Calculated properties

[GGA-PBEsol] tetragonal SrZn3In (I4mm, tetragonal): theoretical electronic band gap = 0.0 eV
[DFT-LDA] trigonal Mo3STe5 (P3m1, trigonal): theoretical electronic band gap = 0.0 eV
[HSE] CaFeSi2O6 hedenbergite: theoretical electronic band gap = 3.6 eV
[HSE] NiIBr (P63mc): theoretical electronic band gap = 2.4 eV
[r²SCAN] orthorhombic ZnTe (Pnma, orthorhombic) (remark: doubtful: it relaxed to a cell whose proportions differ from the given one's by over 8%): theoretical electronic band gap = 1.2 eV [measured: ZnTe (F-43m): band gap 2.26 eV (298 K)]
[r²SCAN] NbIrCuAl (F-43m): theoretical electronic band gap = 0.1 eV
[HSE] monoclinic Rb3GeS3 (C2/m, monoclinic): theoretical electronic band gap = 3.3 eV
[HSE12s+SOC] BaPd2Al (Pmmn): theoretical electronic band gap = 0.0 eV